DFT results

Formula; Symmetry; Case; Functional; Remark; Result; lab value
ZnRhRuV; No. 216; -; r²SCAN; -; "optical reflectivity R at 450 nm 70 %; optical reflectivity R at 550 nm 66 %; optical reflectivity R at 633 nm 63 %; optical reflectivity R at 650 nm 64 %"; -
Nb2CP; P63/mmc; -; GGA-PBEsol; -; "ρ 7.13 g/cc; E_hull (compound itself excluded from the hull) 7 meV/atom; density of states at the Fermi level 0.33 per eV per atom"; density 7.09 g/cm³ (theoretical density from lattice parameters)
TaKS₅; No. 14; hydrogen interstitial (Hᵢ); HSE; -; "charge-state transition level (+/-) referenced to the VBM 1.15 eV; charge-state transition level (+/-) under the CBM 1.28 eV"; -
Na₂CsAs; No. 59; -; GGA-PBEsol; -; formation energy -0.37 eV atom⁻¹; -
Rh₅Mo₃; No. 65; -; r²SCAN; -; "Drude plasma energy ħΩ_p 4.84 eV; square root of the mean-square Fermi velocity 4.07 ×10⁵ m/s; bulk resistivity × electron mean free path 9.47 ×10⁻¹⁶ Ω m²; minimum unscreened plasma frequency 4.66 eV; max. plasma freq. 4.95 eV; ρ0λ along the best axis 9.12 ×10⁻¹⁶ Ω m²"; -
C₁₄H₁₄O₂S₂; No. 2; -; r²SCAN+SOC; -; "valence-band spin splitting 0.00 meV; valence-band linear Rashba/Dresselhaus spin-splitting coefficient 0.00 eV Å; spin-orbit-induced spin splitting in the conduction band 0.00 meV; linear spin-splitting coefficient of the conduction band 0.00 eV Å"; -
Ti4Nb4Mo3; C2/m; -; r²SCAN; metallic, and in good metals electrons carry most of the heat; "B/G 4.18; longitudinal acoustic velocity 5.38 km/s; transverse sound velocity 2.29 km/s; mean acoustic wave velocity 2.59 km/s; Debye temperature 300 K; lower limit of lattice thermal conductivity 0.84 W/(m·K)"; -
glassy ZnO-Ga₂O₃-SnO₂ (20.6 mol% SnO₂ and 14.3 mol% Ga₂O₃, balance ZnO); -; -; r²SCAN+rVV10; a learned potential made the glass; "mass density 5.682 g/cc; modulus of elasticity in tension 100.176 GPa; average coordination number of the cations 4.605; bond length averaged over all bonds 1.985 Å; formation energy E_f -1.715 eV atom⁻¹"; -
ZnMnGa4S8; C2; at 600 K; r²SCAN; -; "phonon thermal conductivity (κph) 4.9 W/(m·K); isotope-pure lattice thermal conductivity (LTC) 4.9 W/(m·K); lattice thermal conductivity at a grain size of 100 nm 2.9 W/(m·K); lattice heat diffusivity 2.6 mm²/s; isochoric heat capacity per unit volume 1.88 MJ/(m³ K); heat-capacity-weighted anharmonic linewidth (% of frequency) 2.2"; -
AlInSrGe₂; No. 156; -; MACE-MPA-0 (machine-learned potential); -; lowest optical phonon frequency at Γ (imaginary shown as negative) 56.75 cm⁻¹; -
Sn₂Ag₃Au₃; No. 187; on the lattice of Ni3Ag3Sn2; r²SCAN; -; "phonon resistivity ρph perpendicular to c at T = 300 K 7.296 μΩ·cm; phonon resistivity ρph parallel to c at T = 300 K 5.122 μΩ·cm; λ 0.231; electronic MFP λe (T = 300 K) 19.75 nm"; -
Ge₆SnSi₃C₆; No. 6; -; GGA-PBEsol; doubtful: the gap is so narrow that the bands may be inverted; hole effective mass (harmonic mean over directions) 0.491 m0; -
Co₇Ti; No. 225; -; r²SCAN; doubtful; lowest optical phonon frequency at Γ (imaginary shown as negative) 133.1 cm⁻¹; -
PdTa; No. 129; +3% biaxial strain in the (001) plane, other dimensions held; GGA-PBEsol; -; lowest optical phonon frequency at Γ (imaginary shown as negative) 119.8 cm⁻¹; -
Zn₉Ni₄La₁₁; No. 65; -; r²SCAN; -; "La 5d electron count per atom (filled states) 2.6; band center ε_5d − EF of occupied La states -1.75 eV; La 4f electron count per atom (filled states) 0.2; band center ε_4f − EF of occupied La states -1.19 eV; Ni 3d electron count per atom (filled states) 8.9; band center ε_3d − EF of occupied Ni states -1.96 eV"; -
Ti₂CN₄; No. 164; -; r²SCAN; -; lowest optical phonon frequency at Γ (imaginary shown as negative) 171.1 cm⁻¹; -
InPd₂S₃; No. 164; -; r²SCAN; -; band center ε_3p − EF of occupied S states -4.16 eV; -
metacinnabar (mercuric sulfide); -; -; r²SCAN+rVV10; -; minimum Hg–S interatomic distance 2.55 Å; -
Pb2P2O7; P-1; -; HSE; -; "calculated minimum direct energy gap 5.23 eV; calculated band gap in the presence of spin-orbit coupling 4.73 eV; calculated smallest direct gap including spin–orbit coupling (SOC) 4.86 eV"; -
SnCaSe₃; No. 148; -; r²SCAN+rVV10; -; "vibrational free energy F_vib at T = 50 K 25 meV/atom; vibrational free energy F_vib at T = 100 K 20 meV/atom; vibrational free energy F_vib at T = 200 K -4 meV/atom; vibrational free energy F_vib at T = 298 K -38 meV/atom; vibrational free energy F_vib at T = 600 K -188 meV/atom; vibrational free energy F_vib at T = 1000 K -447 meV/atom"; -
B3N2P; Imm2; -1% biaxial strain in the (100) plane; SCAN+rVV10; -; volume per atom 7.5 Å3/atom; -
IrFe₃; No. 71; -; r²SCAN; -; net spin moment 2.37 μ_B/atom; -
Mn₄CsCl₉; No. 88; -; r²SCAN+U+rVV10; -; "root-mean-square displacement of cesium along the c axis at 298 K 0.171 Å; √⟨u_⊥c²⟩ of Cs at 298 K 0.170 Å; root-mean-square displacement of manganese along the c axis at 298 K 0.130 Å; √⟨u_⊥c²⟩ of Mn at 298 K 0.133 Å; root-mean-square displacement of chlorine along the c axis at 298 K 0.132 Å; √⟨u_⊥c²⟩ of Cl at 298 K 0.135 Å"; -
PdNb₂Ta₂; No. 69; -; r²SCAN; -; "shear modulus 45.2 GPa; modulus of elasticity in tension 126 GPa; Poisson's ratio ν 0.39; ρ 12.5 g/cc; bulk modulus of elasticity 191 GPa; Ranganathan–Ostoja-Starzewski anisotropy index 1.0"; -
TaMgLaSrO₆; No. 7; -; r²SCAN; -; "frequency of the highest phonon mode 784 cm⁻¹; highest zone-center longitudinal optical phonon frequency 784 cm⁻¹; average phonon frequency ⟨ω⟩ 325 cm⁻¹; Debye temperature from the first moment of the phonon density of states 624 K; widest gap in the phonon density of states 71 cm⁻¹; ZPE 60.5 meV/atom"; -
Al₄Gd₂Sr₆O₁₅; No. 5; -; r²SCAN; -; magnetization 0.41 T; -
In₂Zn₅S₈; No. 119; -; r²SCAN; -; "B/G 2.08; longitudinal acoustic velocity 4.84 km/s; transverse sound velocity 2.62 km/s; mean acoustic wave velocity 2.92 km/s; Debye temperature 312 K; lower limit of lattice thermal conductivity 0.72 W/(m·K)"; -
PdSe₂O₅; No. 15; electrons as charge carriers; HSE06+SOC; -; "Seebeck coefficient S at T = 600 K and doping concentration 1e+18 cm⁻³ -711 uV/K; Seebeck coefficient S at T = 600 K and doping concentration 1e+19 cm⁻³ -513 uV/K; Seebeck coefficient S at T = 600 K and doping concentration 1e+20 cm⁻³ -314 uV/K; Seebeck coefficient S at T = 600 K and doping concentration 1e+21 cm⁻³ -119 uV/K"; -
Cr2Pd5Pt5; C2/m; -; r²SCAN; -; "average Cr Bader charge 1.15 e; average Pd Bader charge -0.06 e; average Pt Bader charge -0.40 e"; -
wurtzite gallium(III) nitride; No. 186; complex formed by a lithium substitutional on gallium and a missing nitrogen atom (LiGa–VN); HSE; -; "net spin magnetic moment ms at defect charge +1 0 μ_B; net spin magnetic moment ms at defect charge -1 0 μ_B"; -
amorphous Zn78Ga22 oxide; -; -; r²SCAN+rVV10; a learned potential made the glass; "Cahill–Pohl κ_min at 300 K 0.93 W/(m·K); Cahill-Pohl minimum thermal conductivity at high temperature 1.0 W/(m·K); longitudinal sound velocity vl 5.05 km/s; shear-wave velocity VS 2.48 km/s"; -
PdCuSbS₃; No. 19; antisite copper on the palladium sublattice (CuPd), in the growth that favours it most; r²SCAN with HSE06 band edges; -; "energy of formation for net charge 0 with the electron chemical potential at the VBM 0.35 eV; energy of formation for net charge -1 with the electron chemical potential at the VBM 1.41 eV"; -